NpLiRbBr5 in C2/c was studied in r2SCAN+rVV10, where its net spin moment equals 0.00 μB per atom.